DFT results

Q: What does SevenNet-0 (machine-learned potential) give for orthorhombic CrIr (Pmma)?
A: The unit cell volume is 53.06 Å³ and the number of atoms in the cell is 4.

Q: What does r2SCAN meta-GGA give for Li3Sc5O8 (R-3m)?
A: The unit cell volume (hexagonal axes, Z = 3) is 493.4 Å³ and the volume per atom is 10.28 Å³.

Task: estimate the GFN1-xTB (tight binding) result for beta-tin Ge (I4₁/amd).
Answer: unit cell volume 76.87 Å³ and number of atoms in the cell 4

Q: What does r2SCAN meta-GGA give for monoclinic ZnSnSi₂O₆ (C2/c)?
A: The unit cell volume (Z = 4) is 531.2 Å³ and the volume per atom is 13.28 Å³.

Q: What does r2SCAN meta-GGA give for hexagonal LuAgAl (P6̄2m)?
A: The unit cell volume is 181.5 Å³ and the number of formula units Z is 3.

Task: estimate the r2SCAN meta-GGA result for trigonal WMo₂N₃ (P3̄1m).
Answer: unit cell volume (Z = 6) 397.4 Å³

Task: estimate the DFT (PBEsol) result for hexagonal Ti₆InGa (P6̄m2).
Answer: unit cell volume 133.0 Å³ and number of formula units Z 1

Task: estimate the r2SCAN meta-GGA result for tetragonal Zr₄MoCoSi₂ (I4/mcm).
Answer: unit cell volume 563.2 Å³ and number of formula units Z 4

Task: estimate the DFT (PBEsol) result for monoclinic HfZrTi₂Ge₄Si₄ (C2).
Answer: unit cell volume (24 atoms) 378.3 Å³

Q: What does r2SCAN+D3 give for α-CaB₄O₇?
A: The unit cell volume is 935.0 Å³ and the number of formula units Z is 8.

Task: estimate the HSE06 hybrid DFT result for orthorhombic Pb₂Hg₂S₃Te (Amm2).
Answer: unit cell volume (16 atoms) 501.0 Å³

Q: What does r2SCAN meta-GGA give for Ba6Sb3O2 (I4/mmm)?
A: The unit cell volume is 792.7 Å³ and the number of formula units Z is 2.

Task: estimate the r2SCAN meta-GGA result for Pd4Ge (P-1).
Answer: unit cell volume 149.4 Å³, number of formula units Z 2 and volume per atom 14.94 Å³

Task: estimate the DFT (PBE) result for monoclinic LaAu₃InAl (P2/m).
Answer: unit cell volume 129.7 Å³ and number of atoms in the cell 6

Q: What does PBE+D3(BJ) give for trigonal Ge₃S₄Se₂ (P3̄m1)?
A: The unit cell volume (9 atoms) is 182.9 Å³.

Q: What does r2SCAN meta-GGA give for orthorhombic BaGa₂O₄ (Imm2)?
A: The unit cell volume (Z = 4) is 448.0 Å³ and the volume per atom is 16.00 Å³.

Task: estimate the r2SCAN meta-GGA result for monoclinic Sr₂Zn₂In₂Al₃Ga (C2).
Answer: unit cell volume 450.5 Å³, number of atoms in the cell 20 and volume per atom 22.53 Å³

Q: What does DFT (PBEsol) give for orthorhombic HfVP₂ (Imm2)?
A: The unit cell volume is 123.0 Å³, the number of atoms in the cell is 8 and the volume per atom is 15.38 Å³.

Q: What does r2SCAN+U+rVV10 give for grattarolaite (Fe₃O₃(PO₄))?
A: The unit cell volume (hexagonal axes) is 380.5 Å³ and the number of atoms in the cell is 33.

Task: estimate the r2SCAN meta-GGA result for triclinic GaPS₂TeSe (P1).
Answer: unit cell volume (Z = 1) 161.9 Å³

Task: estimate the DFT (PBEsol) result for orthorhombic Cd₃Be₂Se₄Te (Imm2).
Answer: unit cell volume (Z = 2) 476.8 Å³

Q: What does HSE06+D3 give for orthorhombic Sb₂S₃?
A: The unit cell volume (20 atoms) is 492.5 Å³.

Task: estimate the HSE06 hybrid DFT result for Ta3VAu2 (P1).
Answer: unit cell volume (Z = 1) 101.1 Å³

Q: What does r2SCAN meta-GGA give for trigonal SrMgAu₂Si₂ (P3̄m1)?
A: The unit cell volume is 121.8 Å³, the number of atoms in the cell is 6 and the volume per atom is 20.31 Å³.

Q: What does r2SCAN+rVV10 give for tetragonal NaInAl₂Te₄ (I422)?
A: The unit cell volume (Z = 2) is 470.9 Å³.

Q: What does DFT (PBEsol) give for rhombohedral VF₃ (R3̄c)?
A: The unit cell volume (hexagonal axes) is 301.5 Å³, the number of atoms in the cell is 24 and the volume per atom is 12.56 Å³.

Task: estimate the PET-OMat-S (machine-learned potential) result for tetragonal ordered Sn₀.₅Ge₀.₅Te₂ (P4̄2c).
Answer: unit cell volume 450.1 Å³ and number of atoms in the cell 12

Q: What does r2SCAN meta-GGA give for trigonal TaTiMoAl₈Ni (P3m1)?
A: The unit cell volume is 178.5 Å³ and the number of formula units Z is 1.

Task: estimate the r2SCAN meta-GGA result for monoclinic Rb₂CuVO₄ (C2/m).
Answer: unit cell volume (32 atoms) 615.7 Å³

Task: estimate the r2SCAN+rVV10 result for triclinic Ca₄Ti₄O₁₁ (P1).
Answer: unit cell volume 223.6 Å³ and number of formula units Z 1

Q: What does PET-OMAD-S (machine-learned potential) give for cubic YPb₃ (Pm3̄m)?
A: The unit cell volume (Z = 1) is 111.2 Å³.

Q: What does WC give for tetragonal SrAlPdGe₂ (I4̄m2)?
A: The unit cell volume (10 atoms) is 197.4 Å³ and the volume per atom is 19.74 Å³.